| compound | symmetry | case | method | remark | result |
|---|---|---|---|---|---|
| monoclinic RbNa₂In₃I₆ | #12 | - | r2SCAN+rVV10 | - | quadrupole coupling size (Na) 1.06 MHz; highest NQR line (Na) 0.534 MHz |
| hexagonal LiPrSn | #186 | - | r²SCAN | - | rms displacement at 298 K (Li, c) 0.223 Å; rms displacement at 298 K (Li, perpendicular to c) 0.111 Å; rms displacement at 298 K (Pr, c) 0.085 Å; rms displacement at 298 K (Pr, perpendicular to c) 0.101 Å; rms displacement at 298 K (Sn, c) 0.108 Å; rms displacement at 298 K (Sn, perpendicular to c) 0.085 Å |
| cubic YPt₄Ag | #216 | - | r²SCAN | - | states at the Fermi level 0.79 per eV per atom |
| Ti3Ta3Al2C4 | P3m1 | - | PET-MAD-S 1.6 (machine-learned potential) | - | lowest optical phonon at the zone centre (negative if imaginary) 55.88 cm⁻¹ |
| Ba2GaTe4 | P21/m | - | HSE06 | - | calculated band gap with spin-orbit coupling 0.00 eV |
| cubic HfMo | #221 | - | r²SCAN | - | root-mean-square Fermi velocity 5.13 10⁵ m/s; plasma frequency along a 8.43 eV; plasma frequency along b 8.43 eV; plasma frequency along c 8.43 eV |
| NdPdZn | P-62m | - | r²SCAN | - | absorption of a small sphere in water (400 to 700 nm) 21 μm²/μm³; absorption of a small sphere in water (700 to 1350 nm) 5.8 μm²/μm³ |
| tetragonal TiPdCuAu | #119 | - | HSE06 | - | volume 15.0 Å³/atom |
| AgCu | Pm-3m | on the lattice of PdCu | r²SCAN | without LO-TO splitting | highest zone-center phonon 228 cm-1 |
| monoclinic RbEuTe₂O₈ | #15 | - | r²SCAN | - | mean Bader charge (Rb) 0.87 e; mean Bader charge (Eu) 2.19 e; mean Bader charge (Te) 3.41 e; mean Bader charge (O) -1.24 e |
| trigonal Cd₃Te₂S | #156 | mobile holes (h⁺) | HSE06 with spin–orbit coupling | - | highest power factor over relaxation time (with a coefficient of at least 100 microvolt per K, 600 K) 7.4 ×10¹⁰ W/(m K² s); highest power factor over relaxation time (with a coefficient of at least 100 microvolt per K, 900 K) 12 ×10¹⁰ W/(m K² s) |
| TaNbW4Mo2 | P-4m2 | - | r²SCAN | - | nearest neighbours (Nb–Mo) 2.76 Å; nearest neighbours (Nb–W) 2.76 Å; nearest neighbours (Ta–Mo) 2.76 Å; nearest neighbours (W–Mo) 2.76 Å; nearest neighbours (W–W) 2.76 Å |
| monoclinic InAl₃N₄ | #8 | - | r²SCAN | - | band edge's slope at 300 K (valence edge at a fixed lattice) 0.20 meV/K; band edge's zero point shift (valence edge at a fixed lattice) 168 meV; band edge's shift at 300 K (valence edge at a fixed lattice) 202 meV |
| tetragonal Cs₂ThBr₅Cl | #107 | - | r2SCAN+rVV10 shifted to the HSE06 gap | - | onset of direct absorption at 1 per μm 5.47 eV; calculated onset above band gap 0.23 eV; onset of direct absorption at 10 per μm 5.56 eV; direct absorption at 589 nm 0.00 per μm; efficiency of an ideal solar cell 0.5 μm thick by direct absorption 0.0 % |
| orthorhombic Ca₆Mg₅Ga | #71 | - | r²SCAN | - | electrons per atom (filled shells, Ga 4s) 1.7; band centre from the Fermi level (filled shells, Ga 4s) -5.65 eV; electrons per atom (filled shells, Ga 4p) 3.6; band centre from the Fermi level (filled shells, Ga 4p) -1.17 eV |
| tetragonal HoTiSi | #129 | - | r²SCAN | - | unscreened plasma energy of free electrons 2.82 eV; least unscreened plasma energy over polarisations 1.80 eV; lowest plasmon 15.63 eV; sunlight absorbed by an opaque piece 51 %; daylight through a 10 nm film 24 %; width of hyperbolic range 0.00 eV |